Calculated properties

Ir5Co (C2/m), spins parallel by BLYP -> density of states within about 0.4 eV of the Fermi level 1.296 states/eV per atom, spin polarisation near the Fermi level 0.62 %, largest spin moment on one atom 1.451 μB
Ta2Sn2S7Se (P3m1), +3% shear strain between [11-20] and [1-100] by rVV10 -> density of states within about 0.4 eV of the Fermi level 0.345 states/eV per atom, energy relative to the unstrained cell 2.877 meV/atom, shear stress 1.424 GPa